First-principles data

EAM (force field) gives Co5Ni3Pd2 [Amm2] a volume of the unit cell of 238.8 Å³ and a number of atoms in the cell of 20.
HSE06 predicts that RuNbO₄ [P-42₁m] has a volume of the unit cell of 131.0 Å³, a number of atoms in the cell of 12 and a volume per atom of 10.92 Å³.
PBE+U gives Fe₃O₂Br₅ [Imm2] a volume of the unit cell (20 atoms) of 648.8 Å³.
BLYP predicts that BaPdO₃ [P6₃mc] has a volume of the unit cell of 163.2 Å³ and a number of atoms in the cell of 10.
MS-B86bl predicts that Sc₆HfGeN [F-43m] has a volume of the unit cell (36 atoms) of 738.4 Å³.
r2SCAN+rVV10 predicts that Hf₂TiSiO₈ [I-4] has a volume of the unit cell (Z = 2) of 242.6 Å³.
LDA predicts that Na₂Li₂Ta₃NbO₁₂ [R3] has a volume of the unit cell (hexagonal axes) of 655.7 Å³ and a number of formula units Z of 3.
r2SCAN predicts that SnBi [Fm-3m] has a volume of the unit cell of 251.8 Å³ and a number of formula units Z of 4.